Calculations on monoclinic Ti3CO (#15) with r²SCAN yield a resistivity × MFP, worst axis of 29.5 ×10⁻¹⁶ Ω m².

Calculations on monoclinic C9H10N2OS (#4) with r2SCAN+rVV10 shifted to the HSE06 gap yield a threshold energy for direct absorption of 1 per micrometer of 3.62 eV, a calculated offset of the absorption onset above the band gap of 0.02 eV, a threshold energy for direct absorption of 10 per micrometer of 4.10 eV, a direct optical absorption coefficient α at λ = 589 nm of 0.00 per μm and a limiting efficiency of a 0.5-micrometre-thick solar cell based on the direct absorption spectrum of 0.8 %.

With PBE+D3, we obtain for AlB2-type HoB2 an enthalpy of formation of -0.66 eV per atom.

Calculations on rhombohedral ordered MgTe0.5Se0.5 (#160) with r2SCAN+rVV10 and r2SCAN yield a position of the strongest Raman peak of 145 cm^-1, an area fraction of the most intense Raman line in per cent of 42, a Raman efficiency of the strongest peak of 53 ×10⁻⁹ per cm per sr, a differential Raman cross section per unit volume summed over all lines of 130 ×10⁻⁹ per cm per sr and an average electronic permittivity εel of 4.67.

With r2SCAN+rVV10, we obtain for the (01-15) surface of Ga2S3 (R-3m) (ending in S over Ga2S, from the bulk band edges) a surface ionization potential of 5.92 eV.

With PBEsol, we obtain for hexagonal Au2Pd3In intermetallic (#187) (remark: without LO-TO splitting) a highest Γ-point phonon frequency of 209 cm^-1.

With r2SCAN + spin-orbit coupling, we obtain for tetragonal SrZnBi2 intermetallic (#139) (remark: The undoped crystal's own electrons and holes change the coefficient by 10 μV/K or more up to 10²⁰ per cm³ at 300 K, up to 10²¹ at 600 K and up to 10²¹ at 900 K, and the second set's often at heavier doping and lower temperature too. Those values, of which some even have their sign reversed, hang on the overlap, and on giving electrons and holes the same relaxation time. r2SCAN can close a real gap. HSE06 gives these bands no gap) an electrical conductivity per relaxation time σ/τ of the undoped material at 300 K of 67 ×10¹⁸ per Ω m s, an electrical conductivity per relaxation time σ/τ of the undoped material at 600 K of 100 ×10¹⁸ per Ω m s and an electrical conductivity per relaxation time σ/τ of the undoped material at 900 K of 140 ×10¹⁸ per Ω m s.

With HSE06 + spin-orbit coupling, we obtain for p-type carriers in triclinic KC6O3NH2Cl2 (#2) a thermopower at 900 K for a doping level of 1e+18 cm⁻³ of 720 μV K⁻¹, a thermopower at 900 K for a doping level of 1e+19 cm⁻³ of 522 μV K⁻¹, a thermopower at 900 K for a doping level of 1e+20 cm⁻³ of 324 μV K⁻¹ and a thermopower at 900 K for a doping level of 1e+21 cm⁻³ of 125 μV K⁻¹.

Calculations on tetragonal Hf2FeSi2 (hafnium iron silicide) (#127) with r²SCAN yield a DOS at EF of 0.33 per eV per atom.

Calculations on rhombohedral B4C with HSEsol yield an elastic stiffness c33 of 558 GPa, an elastic stiffness c44 of 155 GPa and an elastic stiffness c66 of 204 GPa.

Calculations on monoclinic AgAs3S5 (#12) with r²SCAN yield an As–S nearest-neighbor distance of 2.20 Å and an Ag–S nearest-neighbor distance of 2.49 Å.

With HSE06, we obtain for monoclinic Np(PO4)F (#14) a calculated Eg (direct) of 3.69 eV.